amorphous Sn71Mg29 oxide by r2SCAN+rVV10 (remark: a learned potential made the glass) => harmonic specific heat at 100 K 0.167 kJ/(kg K), harmonic specific heat at 150 K 0.259 kJ/(kg K), harmonic specific heat at 200 K 0.332 kJ/(kg K), harmonic specific heat at 250 K 0.387 kJ/(kg K), harmonic specific heat at 300 K 0.427 kJ/(kg K), harmonic specific heat at 400 K 0.478 kJ/(kg K)
amorphous Cu66Si34 by DFT-r2SCAN (remark: a learned potential made the glass; some cells are partly ordered) => harmonic specific heat at 500 K 0.469 kJ/(kg K), harmonic specific heat at 600 K 0.474 kJ/(kg K)
aluminum yttrium silicon oxide glass (Al0.54Y0.31Si0.15O1.575) by r2SCAN+rVV10 (remark: a learned potential made the glass) => harmonic specific heat at 100 K 0.215 kJ/(kg K), harmonic specific heat at 150 K 0.346 kJ/(kg K), harmonic specific heat at 200 K 0.455 kJ/(kg K), harmonic specific heat at 250 K 0.542 kJ/(kg K), harmonic specific heat at 300 K 0.610 kJ/(kg K), harmonic specific heat at 400 K 0.703 kJ/(kg K)
amorphous La88Ti12 oxide by r2SCAN+rVV10 (remark: a learned potential made the glass) => harmonic specific heat at 500 K 0.390 kJ/(kg K), harmonic specific heat at 600 K 0.398 kJ/(kg K)
amorphous Ta58Y37Hf5 oxide by r2SCAN+rVV10 (remark: a learned potential made the glass) => harmonic specific heat at 500 K 0.381 kJ/(kg K), harmonic specific heat at 600 K 0.394 kJ/(kg K)
Ta-Ti-O glass (cation ratio Ta:Ti = 91:9) by r2SCAN+rVV10 (remark: a learned potential made the glass) => harmonic specific heat at 100 K 0.132 kJ/(kg K), harmonic specific heat at 150 K 0.193 kJ/(kg K), harmonic specific heat at 200 K 0.241 kJ/(kg K), harmonic specific heat at 250 K 0.278 kJ/(kg K), harmonic specific heat at 300 K 0.305 kJ/(kg K), harmonic specific heat at 400 K 0.342 kJ/(kg K)
amorphous In95Al5 oxide by r2SCAN+rVV10 (remark: a learned potential made the glass) => harmonic specific heat at 500 K 0.422 kJ/(kg K), harmonic specific heat at 600 K 0.434 kJ/(kg K)
Al39.8La4.9O31.5N23.8 glass by r2SCAN+rVV10 (remark: a learned potential made the glass) => harmonic specific heat at 500 K 0.806 kJ/(kg K), harmonic specific heat at 600 K 0.847 kJ/(kg K)